Simulation summary

Task: estimate the vdW-DF3-opt1 result for PtWSe4 (R-3m, no. 166) ((1+1) SL).
Answer: D(E) averaged from about 0.4 eV below to about 0.4 eV above E_F 0.335 states/eV per atom

Task: estimate the r²SCAN result for NiPdP (P4/nmm, no. 129).
Answer: shortest Ni–P distance 2.26 Å and shortest Pd–P distance 2.31 Å

Task: estimate the r²SCAN result for Pr(SO4)Cl (P21/c, no. 14) (300 K).
Answer: lattice contribution to the thermal conductivity parallel to a 1.1 W/m·K, lattice contribution to the b-axis thermal conductivity 1.1 W/m·K and lattice thermal conductivity along the c axis 0.91 W/m·K

Task: estimate the r²SCAN+rVV10 with HSE06 band edges result for a Pt(111)/LaGaO3(110) Schottky contact (remark: this method failed a lab check: a barrier's change between two metals on one substrate).
Answer: φ_Bn 2.78 eV and φ_Bp 2.72 eV

Q: What does HSE give for NbCrC2 (P4/mmm, no. 123)?
A: The atomic volume is 10.3 A^3/atom.

Q: What does r²SCAN+rVV10 give for K5AuO2Te (P4/mmm, no. 123)?
A: The m_h* (ab plane) is 3.0 m0 and the hole mass parallel to the c-axis is 4.9 m0.

Q: What does r²SCAN+rVV10 give for C9H8CuN4O3 (P-1, no. 2)?
A: The N_v at room temperature is 4.5e+20 cm⁻³, the separation of the two highest valence bands in the VBM spin channel is 0.16 eV and the magnitude of the VBM offset between spin channels is 0.12 eV.

As measured, VSi2 (P6222) has a band gap of 0 eV (a metal, no gap).
Q: What does mBEEF give for C40 vanadium disilicide (P6222, no. 180)?
A: The calculated band gap is 0.00 eV.

Q: What does r²SCAN give for the Sr2Mg(BO3)2(20-1) surface (C2/m, no. 12) (top layer BO, then Sr)?
A: The energy of occupied surface states above the valence band maximum is 0.70 eV, the E_CBM − E_SS (lowest unoccupied surface state) is 0.24 eV and the mean in-plane tensile surface stress is 2.0 N/m.

Q: What does r²SCAN+U give for LaCrGeO5 (Pbam)?
A: The hole effective mass along [100] is 3.5 m0 and the hole effective mass along [010] is 4.0 m0.

Q: What does r²SCAN give for olivine-type NaTmGeO4?
A: The formation energy from the elements is -2.73 eV atom⁻¹.

Q: What does rSCAN give for GeHfO3 (R3m, no. 160)?
A: The atomic volume is 14.0 A^3/atom.